Simulation summary

Formula; Symmetry; Case; Method; Remark; Result; observed
La2Pt3Al4Si; P-4m2; -; r²SCAN; -; "CIE L* 77; CIELAB a* 3; b* value 2; colour coordinate C* (CIELAB) 3"; -
Ni3GaTe2; -; sheet, two layers, turned 180°, Te over Ga; r2SCAN+D3(BJ); -; "density of states within about 0.2 eV of the Fermi energy 0.588 states/eV per atom; interlayer binding energy E_b of the two sheets 0.534 J/m²"; -
FeRh5Pd2; I4/mmm; -; r²SCAN; -; "number of electrons in occupied 3d states per Fe atom 6.4; E_F-referenced center of mass of the occupied Fe 3d partial DOS -3.58 eV; number of electrons in occupied 4d states per Rh atom 8.2; E_F-referenced center of mass of the occupied Rh 4d partial DOS -2.73 eV; number of electrons in occupied 4d states per Pd atom 9.2; E_F-referenced center of mass of the occupied Pd 4d partial DOS -3.07 eV"; -
BaSrGaAl; Amm2; -; r²SCAN; -; V/N 35.0 Å3/atom; -
InScGaAl2N5; Cm; -; GGA-PBEsol; -; "lowest optical-branch frequency at the BZ center (negative for an imaginary mode) 100.4 cm^-1; mean high-frequency relative permittivity 6.011; n_∞ (orientational average) 2.452"; -
C12H10MnN2O6; C2/c; -; HSE; -; "electronic part of the relative permittivity (ε_el) 3.06; refraction index 1.75; Δn 0.312; below-bandgap Fresnel reflectance 0.074; electronic contribution to the polarizability 27.3 Å³ per formula unit"; -
Co2PtAl3; P4/mmm; -; mBEEF; -; V/N 12.1 Å3/atom; -
Ca2Pd3AuAl4; P-4m2; -; r²SCAN; -; "bare plasma frequency ω_pl 5.04 eV; r.m.s. Fermi speed 6.30 ×10⁵ m/s; ρλ 13.0 ×10⁻¹⁶ Ω m²; smallest principal plasma frequency 4.19 eV; largest principal plasma frequency 5.42 eV; best-axis ρλ 11.0 ×10⁻¹⁶ Ω m²"; -
Rb3LaCl6; R-3; -; r2SCAN+rVV10; -; "energy above hull (E_hull) 68 meV per atom; energy of cohesion 3.95 eV/atom; ρ_calc 2.74 g/cc"; -
Ba3AlO4F(010) surface; Pnma; outermost layer Ba, subsurface O; r²SCAN; -; surface formation energy 0.62 J/m²; -
Y6O5F8; C222; -; HSE; -; computed E_g 6.68 eV; -
MgNi2RhC; P4/mmm; -; r²SCAN; -; "EFG V_zz (Mg) 0.90 ×10²¹ V/m²; η of the EFG at Mg 0.00; absolute value of the nuclear quadrupole coupling constant of magnesium 4.35 MHz; highest-frequency Mg NQR line 1.30 MHz; EFG V_zz (Ni) -3.19 ×10²¹ V/m²; η of the EFG at Ni 0.85"; -
YbPtGe2; Immm; -; r²SCAN; -; "number of electrons in occupied 4s states per Ge atom 1.3; E_F-referenced center of mass of the occupied Ge 4s partial DOS -8.94 eV; number of electrons in occupied 4p states per Ge atom 2.7; E_F-referenced center of mass of the occupied Ge 4p partial DOS -3.51 eV"; -
3R-MoSe2; -; -; r2SCAN+rVV10 and r2SCAN; signs depend on the cell's orientation; "piezoelectric matrix element d15 (strain-charge form) 0.4 pC/N; piezoelectric matrix element d22 (strain-charge form) -3.8 pC/N; piezoelectric matrix element d31 (strain-charge form) -0.1 pC/N; piezoelectric matrix element d33 (strain-charge form) 2.1 pC/N"; -
InSn2Te3; P-3m1; -; r2SCAN+rVV10; -; "elongation of the equilibrium crystal habit 1; ECS flatness 1.03; Wulff area fraction of the main facet family 32 %; weighted surface energy γ̄ (Wulff shape) 0.38 J/m²; 5 nm particle formation energy -0.215 eV/atom; Wulff shape sphericity Ψ 0.95"; -
SnO2; C2/m; -; HSE; -; computed direct band gap 3.358 eV; SnO2 (P42/mnm): band gap 3.6 eV (n-type)
MgCr2Ge4O12; C2; -; r2SCAN+U; -; stiffness matrix element C46 -15.6 GPa; -
Cu2MgO4; I41/amd; -; r²SCAN; -; "rms displacement of Cu along c at 298 K 0.095 Å; root mean square atomic displacement (Cu, ⊥ c, 298 K) 0.073 Å; rms displacement of Mg along c at 298 K 0.092 Å; root mean square atomic displacement (Mg, ⊥ c, 298 K) 0.089 Å; rms displacement of O along c at 298 K 0.115 Å; root mean square atomic displacement (O, ⊥ c, 298 K) 0.082 Å"; -
TiNb5; C2/m; -; PET-OMat-S (machine-learned potential); -; V/N 18.1 Å3/atom; -
Ti6RhTe2; P-62m; -; r²SCAN; -; "bare plasma frequency ω_pl 2.81 eV; r.m.s. Fermi speed 2.59 ×10⁵ m/s; ρλ 17.2 ×10⁻¹⁶ Ω m²; smallest principal plasma frequency 1.63 eV; largest principal plasma frequency 4.28 eV; best-axis ρλ 7.53 ×10⁻¹⁶ Ω m²"; -
Y3Ga2Sn3; Cmcm; -; r²SCAN; -; "real part of the dielectric function at 633 nm 0.36; imaginary part of the dielectric function at 633 nm 26"; -
amorphous Co–Fe–P (47 at.% Co, 30 at.% Fe and 23 at.% P); -; -; r²SCAN; a learned potential made the glass; "harmonic specific heat at 100 K 0.242 J/(g K); harmonic specific heat at 150 K 0.335 J/(g K); harmonic specific heat at 200 K 0.387 J/(g K); harmonic specific heat at 250 K 0.416 J/(g K); harmonic specific heat at 300 K 0.435 J/(g K); harmonic specific heat at 400 K 0.455 J/(g K)"; -
ZrCoCuAl; F-43m; -; r²SCAN; -; "minimum Co–Al interatomic distance 2.67 Å; minimum Cu–Al interatomic distance 2.67 Å; minimum Zr–Co interatomic distance 2.67 Å"; -
La4RuIr; C2/c; -; r²SCAN; -; "real part of the dielectric function at 633 nm 0.10; imaginary part of the dielectric function at 633 nm 15"; -